First-principles data

Calculations on the ThTe(111) surface [Pm-3m] (terminated by a half-occupied layer of Th, with Te beneath) with r2SCAN+rVV10 yield an out-of-plane displacement of outer thorium atoms (positive away from the slab centre) of -0.33 Å.
Calculations on the CaSeO4(100) surface [Cmce] (O-terminated, with CaSeO2 beneath) with DFT (r2SCAN) yield an out-of-plane displacement of outer oxygen atoms (positive away from the slab centre) of 0.01 Å.
With r2SCAN+rVV10, we obtain for the GaCa2GeP(100) surface [P2_1/m] (CaP-terminated, with Ca beneath) an out-of-plane displacement of outer phosphorus atoms (positive away from the slab centre) of 0.16 Å and an out-of-plane displacement of outer calcium atoms (positive away from the slab centre) of -0.27 Å.